rVV10 gives OScY3 (space group No. 221) a unit cell volume of 116.1 Å³ and a number of atoms in the cell of 5. PET-OMat-S (machine-learned potential) gives Sb3GaN2As2 (space group Cmm2) a unit cell volume of 355.2 Å³ and a number of atoms in the cell of 16. r2SCAN predicts that BrCu (space group No. 129) has a unit cell volume of 91.12 Å³, a number of formula units Z of 2 and a volume per atom of 22.78 Å³. LDA predicts that CuHf3N4 (space group No. 221) has a unit cell volume (Z = 1) of 86.26 Å³. r2SCAN gives AsNiP2Si (space group No. 8) a unit cell volume of 163.4 Å³ and a number of formula units Z of 2. r²SCAN+U predicts that CoHO5P (space group No. 2) has a unit cell volume of 152.5 Å³ and a number of formula units Z of 2. PET-OMAD-S (machine-learned potential) gives AuInS3 (space group No. 9) a unit cell volume (20 atoms) of 468.6 Å³. r²SCAN+rVV10 predicts that MoTaW (space group No. 107) has a unit cell volume of 97.59 Å³ and a number of formula units Z of 2.